Simulation summary

Crystal, Symmetry, Method, Result
CuVF6, "P-1, triclinic", r2SCAN, unit-cell volume 96.64 Å³; number of atoms in the cell 8
Ho3Cu4Ge4, "Immm, orthorhombic", r2SCAN, unit-cell volume 378.0 Å³; number of formula units Z 2